DFT results

We ran r2SCAN+SOC on trigonal Sn2As2Te5 (P-3m1, trigonal) (remark: The undoped crystal's own electrons and holes change the coefficient by 10 μV/K or more up to 10¹⁹ per cm³ at 300 K, up to 10²⁰ at 600 K and up to 10²⁰ at 900 K, and the second set's often at heavier doping and lower temperature too. Those values hang on the gap, and on giving electrons and holes the same relaxation time. r2SCAN usually makes a gap too narrow) and found that its relaxation-time-normalized electrical conductivity of the undoped crystal at 300 K is 1.4 ×10¹⁸ per Ω m s, its relaxation-time-normalized electrical conductivity of the undoped crystal at 600 K is 6.5 ×10¹⁸ per Ω m s and its relaxation-time-normalized electrical conductivity of the undoped crystal at 900 K is 14 ×10¹⁸ per Ω m s. When pavonite (AgBi3S5) is calculated with r2SCAN+SOC (remark: The undoped crystal's own electrons and holes change the coefficient by 10 μV/K or more up to 10¹⁹ per cm³ at 600 K and up to 10²⁰ at 900 K, and the second set's often at heavier doping and lower temperature too. Those values, of which some even have their sign reversed, hang on the gap, and on giving electrons and holes the same relaxation time. r2SCAN usually makes a gap too narrow), the relaxation-time-normalized electrical conductivity of the undoped crystal at 300 K is 0.0023 ×10¹⁸ per Ω m s, the relaxation-time-normalized electrical conductivity of the undoped crystal at 600 K is 0.18 ×10¹⁸ per Ω m s and the relaxation-time-normalized electrical conductivity of the undoped crystal at 900 K is 0.97 ×10¹⁸ per Ω m s. When rhombohedral Zn3Al2Te6 (R3, rhombohedral) is calculated with r2SCAN+SOC, the ratio of a-axis electrical conductivity to relaxation time at 900 K without doping is 0.00012 ×10¹⁸ per Ω m s and the ratio of c-axis electrical conductivity to relaxation time at 900 K without doping is 0.00010 ×10¹⁸ per Ω m s. When monoclinic Na2Cu4S3 (C2/m, monoclinic) is calculated with HSE06+SOC, the relaxation-time-normalized electrical conductivity of the undoped crystal at 600 K is 0.0023 ×10¹⁸ per Ω m s and the relaxation-time-normalized electrical conductivity of the undoped crystal at 900 K is 0.052 ×10¹⁸ per Ω m s. When orthorhombic CaYCuTe2Se (Cmcm, orthorhombic) is calculated with HSE06+SOC, the relaxation-time-normalized electrical conductivity of the undoped crystal at 600 K is 0.00017 ×10¹⁸ per Ω m s and the relaxation-time-normalized electrical conductivity of the undoped crystal at 900 K is 0.0082 ×10¹⁸ per Ω m s. We ran HSE06+SOC on tetragonal In4GeSb2Te (I-42m, tetragonal) and found that its ratio of a-axis electrical conductivity to relaxation time at 300 K without doping is 0.010 ×10¹⁸ per Ω m s, its ratio of a-axis electrical conductivity to relaxation time at 600 K without doping is 0.22 ×10¹⁸ per Ω m s, its ratio of a-axis electrical conductivity to relaxation time at 900 K without doping is 0.74 ×10¹⁸ per Ω m s, its ratio of c-axis electrical conductivity to relaxation time at 300 K without doping is 0.0090 ×10¹⁸ per Ω m s, its ratio of c-axis electrical conductivity to relaxation time at 600 K without doping is 0.20 ×10¹⁸ per Ω m s and its ratio of c-axis electrical conductivity to relaxation time at 900 K without doping is 0.67 ×10¹⁸ per Ω m s. We ran r2SCAN+SOC on CaSn4Te5 (Immm) (remark: The undoped crystal's own electrons and holes change the coefficient by 10 μV/K or more up to 10¹⁸ per cm³ at 600 K and up to 10¹⁹ at 900 K, and the second set's often at heavier doping and lower temperature too. Those values hang on the gap, and on giving electrons and holes the same relaxation time. r2SCAN usually makes a gap too narrow. HSE06 gives these bands a gap of 0.40 eV) and found that its relaxation-time-normalized electrical conductivity of the undoped crystal at 300 K is 0.0054 ×10¹⁸ per Ω m s, its relaxation-time-normalized electrical conductivity of the undoped crystal at 600 K is 0.24 ×10¹⁸ per Ω m s and its relaxation-time-normalized electrical conductivity of the undoped crystal at 900 K is 1.3 ×10¹⁸ per Ω m s. We ran HSE06+SOC on ZrPtSi (Pnma) and found that its ratio of c-axis electrical conductivity to relaxation time at 300 K without doping is 15 ×10¹⁸ per Ω m s, its ratio of c-axis electrical conductivity to relaxation time at 600 K without doping is 22 ×10¹⁸ per Ω m s and its ratio of c-axis electrical conductivity to relaxation time at 900 K without doping is 29 ×10¹⁸ per Ω m s. When tetragonal ordered Mg0.5Zn0.5SiAs2 (I-4, tetragonal) is calculated with r2SCAN+SOC, the ratio of a-axis electrical conductivity to relaxation time at 900 K without doping is 0.00093 ×10¹⁸ per Ω m s and the ratio of c-axis electrical conductivity to relaxation time at 900 K without doping is 0.00082 ×10¹⁸ per Ω m s. When trigonal BiI3 (P-31m, trigonal) is calculated with HSE06+SOC, the ratio of a-axis electrical conductivity to relaxation time at 900 K without doping is 0.00056 ×10¹⁸ per Ω m s and the ratio of c-axis electrical conductivity to relaxation time at 900 K without doping is 0.00031 ×10¹⁸ per Ω m s. When monoclinic Ag2HgSnSe2S2 (C2, monoclinic) is calculated with r2SCAN+SOC (remark: The undoped crystal's own electrons and holes change the coefficient by 10 μV/K or more up to 10¹⁸ per cm³ at 300 K, up to 10¹⁹ at 600 K and up to 10²⁰ at 900 K, and the second set's often at heavier doping and lower temperature too. Those values, of which some even have their sign reversed, hang on the gap, and on giving electrons and holes the same relaxation time. r2SCAN usually makes a gap too narrow. HSE06 gives these bands a gap of 0.74 eV), the intrinsic conductivity per relaxation time σ/τ at 300 K along the least conductive axis is 0.020 ×10¹⁸ per Ω m s, the intrinsic conductivity per relaxation time σ/τ at 600 K along the least conductive axis is 0.42 ×10¹⁸ per Ω m s and the intrinsic conductivity per relaxation time σ/τ at 900 K along the least conductive axis is 1.4 ×10¹⁸ per Ω m s. When orthorhombic SrZrSe3 (Pnma, orthorhombic) is calculated with HSE06+SOC, the relaxation-time-normalized electrical conductivity of the undoped crystal at 600 K is 0.0040 ×10¹⁸ per Ω m s and the relaxation-time-normalized electrical conductivity of the undoped crystal at 900 K is 0.067 ×10¹⁸ per Ω m s. We ran r2SCAN+SOC on tetragonal SrAg2Ge2 (I4/mmm, tetragonal) (remark: The undoped crystal's own electrons and holes change the coefficient by 10 μV/K or more up to 10²⁰ per cm³ at 300 K, up to 10²¹ at 600 K and up to 10²¹ at 900 K, and the second set's often at heavier doping and lower temperature too. Those values hang on the overlap, and on giving electrons and holes the same relaxation time. r2SCAN can close a real gap) and found that its relaxation-time-normalized electrical conductivity of the undoped crystal at 300 K is 580 ×10¹⁸ per Ω m s, its relaxation-time-normalized electrical conductivity of the undoped crystal at 600 K is 580 ×10¹⁸ per Ω m s and its relaxation-time-normalized electrical conductivity of the undoped crystal at 900 K is 580 ×10¹⁸ per Ω m s. We ran HSE06+SOC on monoclinic Ca2Zn2As3 (C2/m, monoclinic) and found that its relaxation-time-normalized electrical conductivity of the undoped crystal at 600 K is 0.0033 ×10¹⁸ per Ω m s and its relaxation-time-normalized electrical conductivity of the undoped crystal at 900 K is 0.074 ×10¹⁸ per Ω m s. We ran HSE06+SOC on orthorhombic Ag5(PO4)F2 (Amm2, orthorhombic) and found that its relaxation-time-normalized electrical conductivity of the undoped crystal at 900 K is 0.0012 ×10¹⁸ per Ω m s. We ran r2SCAN+SOC on MoO3 (Cmcm) and found that its relaxation-time-normalized electrical conductivity of the undoped crystal at 900 K is 0.00026 ×10¹⁸ per Ω m s.